First-principles data

PBEsol run on CoNi5 [Cmmm] finished: ħω_p (majority spin) = 5.3 eV, Fermi-level DOS of majority-spin electrons = 0.16 per eV per atom, EPC constant λ (majority spin) = 0.057, spin-resolved λtr for the majority channel = 0.056, minority-spin plasma energy = 3.3 eV, density of states at the Fermi energy in the minority spin channel = 1.12 per eV per atom
r2SCAN+rVV10 run on amorphous In32.6Zn9.2O58.2 (remark: a learned potential made the glass) finished: constant-volume specific heat (harmonic approximation, 500 K) = 0.433 J g⁻¹ K⁻¹, constant-volume specific heat (harmonic approximation, 600 K) = 0.444 J g⁻¹ K⁻¹
r2SCAN run on Pt7Au2 [P-31m] finished: lattice parameter a = 4.863 Å, unit-cell parameter c = 6.933 Å, density = 20.58 g cm⁻³, average nearest-neighbor distance = 2.792 Å, smallest interatomic separation = 2.784 Å
r2SCAN run on Sc6RuRh [I4/mmm] finished: mean atomic volume = 21 Å3/atom
HSE06 run on scheelite zirconium germanate, (1 0 1) facet, 13.3 Å film finished: average nearest-neighbor distance = 1.816 Å, slab thickness between the outermost nuclei = 12.68 Å, smallest interatomic separation = 1.715 Å
r2SCAN+rVV10 run on orthorhombic As2O5(100) deposited on cubic SrSe(100) finished: smallest cross-interface atomic separation = 2.38 Å
r2SCAN+rVV10 with HSE06 band edges run on octachloronaphthalene [P21/c], H at an interstitial site (H_i) finished: number of unpaired electrons (q = +1) = 0.00, number of unpaired electrons (q = 0) = 1, number of unpaired electrons (q = -1) = 0.00
r2SCAN run on La2GaSi3 [Imm2] finished: N_5d(EF) of La in states/(eV·La atom) = 0.42, N_4f(EF) of La in states/(eV·La atom) = 0.12, N_4s(EF) of Ga in states/(eV·Ga atom) = 0.085, N_4p(EF) of Ga in states/(eV·Ga atom) = 0.17, N_3p(EF) of Si in states/(eV·Si atom) = 0.17
r2SCAN+rVV10 run on Li2PdBr5 [Cmcm] finished: Vzz(Li) = -0.08 ×10²¹ V/m², EFG asymmetry parameter η at the Li site = 0.91, abs(CQ) for Li = 0.077 MHz, frequency of the uppermost Li NQR line = 0.044 MHz
r2SCAN run on Rh5Zn4Ge [P4/mmm] finished: CIELAB lightness L* = 76, CIE 1976 a* coordinate = 1, b* (CIELAB color) = 1, C*ab = 2
DD-RSH-CAM run on thorium nitride iodide [P4/nmm], N antisite on the I site (N_I) finished: (+1/0) charge transition level above the VBM = 1.78 eV, (+1/0) charge transition level below the CBM = 2.51 eV, (0/-2) charge transition level above the VBM = 2.95 eV, (0/-2) charge transition level below the CBM = 1.35 eV
r2SCAN run on CsSc3ReRuSn [I4/mmm] finished: mean atomic volume = 26 Å3/atom
r2SCAN run on selenium(IV) oxide [P41212] finished: electron density-of-states effective mass = 4.4 m₀, effective density of states at the conduction band edge at 300 K = 2.3e+20 per cm³, energy separation to the next conduction band = 0.24 eV, hole effective mass = 3.3 m₀, hole DOS effective mass = 3.9 m₀, NV (300 K) = 1.9e+20 per cm³
LAK run on Pb6SSe4Te [P3m1], +1.2% biaxial strain in the (0001) plane finished: calculated band gap Eg = 0.9 eV
r2SCAN+rVV10 run on Sc2PuI6 [C2/m] finished: electron effective mass along b = 1.9 m₀, effective mass mn* for electrons 5° away from the a axis = 39 m₀
PBE+D3 run on alpha-MnS [Fm-3m] (remark: D3 may have made this false; in its own antiferromagnetic order) finished: net spin moment = 0.0 μB/atom
HSE06 run on YCuGe [P63mc], on the lattice of YAuGe (remark: without LO-TO splitting) finished: highest phonon wavenumber at q = 0 (without LO–TO splitting) = 196 cm^-1
WC run on MgZrTiO5 [Cmc21], Sc substituting for Ti, 1 in 6 finished: total magnetic moment per cell = 1 μB, highest spin magnetic moment among all atomic sites = 0.408 μB
r2SCAN run on DyRu2Si2 [I4/mmm], isolated Zr impurity (remark: it replaces Dy; with a chemical potential of -2.26 eV for the replaced atom) finished: solution energy relative to the elemental solute = -1.46 eV
r2SCAN+rVV10 with HSE06 band edges run on film of tetragonal InGaP2(112) [zincblende (110)] on tetragonal ZnSiAs2(110), lattice match 3 (remark: not checked against measurements) finished: valence-band offset (film minus the substrate) = -0.24 eV, conduction-band offset (film minus the substrate) = -0.16 eV
ensemble Monte Carlo (on r2SCAN's valleys corrected by HSE06) run on Zn2BeS3 [P-4m2], bands: hse06, direction: fastest, kelvin: 300, field: 100, length: 50 finished: electron vd,max = 1.62 10⁷ cm/s, field required for 90% of maximum electron velocity = 100 kV/cm, drop in electron drift velocity from its peak to its value at twice the peak field = 18 %, electron drift velocity at 100 kV/cm = 1.43 10⁷ cm/s, average energy per electron in an electric field of 100 kV/cm = 0.112 eV, electron v_avg from x = 0 to 50 nm under an applied field of 100 kV/cm = 1.35 10⁷ cm/s
HSE06 run on Li2MnNpO6 [R3] finished: calculated minimum direct band gap = 2.77 eV
r2SCAN run on Ni4RhPt5 [P4/mmm] finished: bare Drude plasma energy = 6.66 eV, minimum unscreened plasma energy over polarizations = 5.82 eV, lowest-energy plasmon = 22.62 eV, −ε′/ε″ (633 nm) = 0.74, solar-weighted absorptance of an optically thick sample = 26 %, visible light transmission (VLT) through a 10 nm film = 18 %
r2SCAN+U run on Sr2FeScO5 [Cmc21] finished: mean atomic volume = 13 Å3/atom
r2SCAN+rVV10 run on amorphous GeAsSeS (atomic ratio Ge:As:Se:S = 24:30:20:26) (remark: a learned potential made the glass) finished: constant-volume specific heat (harmonic approximation, 100 K) = 0.236 J g⁻¹ K⁻¹, constant-volume specific heat (harmonic approximation, 150 K) = 0.296 J g⁻¹ K⁻¹, constant-volume specific heat (harmonic approximation, 200 K) = 0.329 J g⁻¹ K⁻¹, constant-volume specific heat (harmonic approximation, 250 K) = 0.348 J g⁻¹ K⁻¹, constant-volume specific heat (harmonic approximation, 300 K) = 0.360 J g⁻¹ K⁻¹, constant-volume specific heat (harmonic approximation, 400 K) = 0.372 J g⁻¹ K⁻¹
r2SCAN run on Er2Fe6Co6P7 [P-6] (remark: 4f moments left out) finished: largest local moment = 2.31 μB, μ0M = 0.18 T, magnitude of the spin polarization at the Fermi level = 67 %, energy of the lowest non-ferromagnetic order relative to the ferromagnetic state = -94 meV per magnetic atom
r2SCAN run on Ca3Pd5Zn6 [Pmmn] finished: Fermi-level density of states = 0.39 per eV per atom
r2SCAN + spin-orbit coupling run on WSb2O6 [P-1] finished: intrinsic conductivity normalised by the relaxation time τ at 900 K = 0.00016 ×10¹⁸ per Ω m s
BLYP run on NiAg2Cu3 [P2/m] finished: calculated band gap Eg = 0.0 eV
r2SCAN run on MgZn2O3 [Imm2] finished: E_f = -2.0 eV per atom
r2SCAN + spin-orbit coupling run on LaNi4Rh [Cmmm] finished: magnetic anisotropy constant K = 0.54 MJ/m³, anisotropy energy E_ani = 0.060 meV per magnetic atom, μ₀H_a = 4.7 T, dimensionless magnetic hardness (κ) = 2.84, theoretical maximum energy product = 17 kJ/m³, spin contribution to the magnetization = 0.29 T
r2SCAN+rVV10 and r2SCAN run on ZnInAlTeSe3 [P1] (remark: signs depend on the cell's orientation) finished: piezoelectric coefficient d21 = -0.1 pC/N, piezoelectric coefficient d22 = -0.6 pC/N, piezoelectric coefficient d23 = 1.0 pC/N, piezoelectric coefficient d24 = 0.7 pC/N, piezoelectric coefficient d25 = 4.7 pC/N, piezoelectric coefficient d26 = -0.6 pC/N